{"compound": "BaY₃Pd", "space_group": "Pm3̄m", "method": "AM05", "volume of the conventional unit cell [Å³]": 169.8, "number of atoms in the cell": 5}
{"compound": "P₂ICl₇", "space_group": "Cm", "method": "r²SCAN+D4", "volume of the conventional unit cell [Å³]": 654.0, "number of formula units Z": 2, "volume per atom [Å³]": 32.70}
{"compound": "BaPdGe₃", "space_group": "I4mm", "method": "r²SCAN+rVV10", "volume of the conventional unit cell [Å³]": 214.9, "number of atoms in the cell": 10, "volume per atom [Å³]": 21.49}
{"compound": "ScCrTeO₆", "space_group": "P3̄1c", "method": "DFT-r2SCAN", "volume of the conventional unit cell [Å³]": 201.2, "number of formula units Z": 2}